| compound | space group | case | functional | remark | result |
|---|---|---|---|---|---|
| Mg2Ni | Fm-3m | - | r2SCAN meta-GGA | - | theoretical band gap 0.00 eV |
| MoMn5C3 | #8 | - | GGA-PBEsol | - | largest local moment 1.53 μB; saturation magnetisation μ_0M_s 1.00 T; abs(P(E_F)) 22 %; energetic preference for ferromagnetism over the lowest-lying alternative ordering 25 meV per magnetic atom |
| Ca2RhPtSn4 | #38 | - | r2SCAN meta-GGA | - | reflectance at a wavelength of 450 nm 49 %; reflectance at a wavelength of 550 nm 49 %; reflectance at a wavelength of 633 nm 48 %; reflectance at a wavelength of 650 nm 48 % |
| Ti10Ga3Sb3 | P-62m | - | r2SCAN+rVV10 | - | total magnetic moment per atom 0.00 μ_B/atom |
| TiRu3Al2 | P4/mmm | - | r2SCAN meta-GGA | - | imaginary part of the dielectric constant due to interband transitions at 3 eV 23; imaginary part of the dielectric constant due to interband transitions at 5 eV 9.2 |
| CuMg2InSe4 | #8 | - | r2SCANh | - | theoretical band gap 0.89 eV |
| Nb4MoN5 | #38 | - | GGA-PBEsol | - | volume 10.5 A^3/atom |
| Bi4V2O11 | P-1 | interstitial O | r2SCAN with HSE06 band edges | further charges may be stable | transition level ε(2+/+) measured from the VBM 0.95 eV; transition level ε(2+/+) measured down from the CBM 2.35 eV; transition level ε(+/2-) measured from the VBM 0.97 eV; transition level ε(+/2-) measured down from the CBM 2.33 eV |
| C12H14N2O2S4 | #14 | - | r2SCAN+rVV10 | - | C 2p orbital occupancy per atom 2.7; carbon 2p band centre (filled states only, valence band top at zero) -5.34 eV; H 1s orbital occupancy per atom 0.7; hydrogen 1s band centre (filled states only, valence band top at zero) -5.08 eV; O 2p orbital occupancy per atom 4.6; oxygen 2p band centre (filled states only, valence band top at zero) -3.88 eV |
| Hf2BiP | #160 | - | r2SCAN meta-GGA | - | unscreened plasma frequency 1.59 eV; RMS Fermi velocity 4.83 ×10⁵ m/s; ρ_0λ product 99.6 ×10⁻¹⁶ Ω m²; plasma frequency along the direction where it is lowest 1.28 eV; largest principal plasma frequency 1.73 eV; best-axis ρλ 87.5 ×10⁻¹⁶ Ω m² |
| Sc5Co2In4 | #55 | - | r2SCAN meta-GGA | - | theoretical band gap 0.00 eV |
| P63/mmc BN(0001) on P-1 HfZrO4(101) [baddeleyite (-101)] | - | - | r2SCAN+rVV10 with HSE06 band edges | - | valence band offset E_v(BN) − E_v(HfZrO4) 1.10 eV; conduction band offset E_c(BN) − E_c(HfZrO4) 1.25 eV |